| Formula | Space group | Theory | Result |
|---|---|---|---|
| TaFe3 | Fm-3m | GGA-PBEsol | unit-cell volume 197.0 Å³; number of atoms in the cell 16; volume per atom 12.31 Å³ |
| PtTi$_{3}$ | Pm$\bar{3}$n, cubic | LAK | unit cell volume 130.5 Å³; number of atoms in the cell 8; volume per atom 16.31 Å³ |
| CaF$_{2}$OPt | Ama2, orthorhombic | r²SCAN | unit-cell volume (Z = 4) 275.8 Å³; volume per atom 13.79 Å³ |
| InAl3Sb2As2 | P3m1 | GGA-PBEsol | unit-cell volume 217.2 Å³; number of formula units Z 1 |
| indium(II) telluride (InTe) | R3m, rhombohedral | RPBE+D3 | unit cell volume (hexagonal axes) 439.4 Å³; number of formula units Z 6 |
| AlNiW | Cmmm, orthorhombic | r²SCAN | unit cell volume 161.9 Å³; number of atoms in the cell 12 |
| La4MgIn3 | R-3m | GGA-PBEsol | cell volume V (hexagonal axes, Z = 3) 711.9 Å³ |
| γ-phosphorus(V) nitride | - | PET-OMat-S (machine-learned potential) | cell volume (16 atoms) 154.8 Å³ |
| MoO$_{4}$Sn$_{2}$ | P2$_{1}$/c, monoclinic | r2SCAN+rVV10 | volume of the unit cell 798.6 Å³; number of formula units Z 8 |
| CuGdS$_{2}$ | P2$_{1}$/c, monoclinic | r2SCAN+D3 | cell volume V 296.8 Å³; number of formula units Z 4 |
| GaInO$_{6}$W | P$\bar{4}$2$_{1}$m, tetragonal | PET-OMat-S (machine-learned potential) | cell volume (Z = 2) 213.4 Å³ |
| CdZnO2 | R3m | r²SCAN | conventional cell volume (hexagonal axes, 24 atoms) 333.3 Å³ |
| Ag$_{8}$In | I4/mmm, tetragonal | GGA-PBEsol | volume of the unit cell 307.9 Å³; number of atoms in the cell 18; volume per atom 17.10 Å³ |
| Ca2LaYGa4Ge4 | C2/m | GGA-PBEsol | unit cell volume 526.7 Å³; number of formula units Z 2 |
| Co$_{2}$SiY | P6$_{3}$/mmc, hexagonal | GGA-PBE | cell volume 346.8 Å³; number of atoms in the cell 24 |
| AlVTe2O8 | P21/c | r2SCAN+D3 | unit cell volume 611.5 Å³; number of atoms in the cell 48; volume per atom 12.74 Å³ |